Simulation summary

Formula, Symmetry, Functional, Result
Ba4Ag3Mn2O4Se4, #72, r2SCAN, unit cell volume 1399 Å³; number of atoms in the cell 68
NbSi4C5, #156, vdW-DF-cx, cell volume V (10 atoms) 111.5 Å³; volume per atom 11.15 Å³
rubidium tetrachloroaurate, #15, vdW-DF-cx, volume of the unit cell (24 atoms) 696.2 Å³
InGa4P3As2, #44, r2SCAN, conventional cell volume 445.1 Å³; number of atoms in the cell 20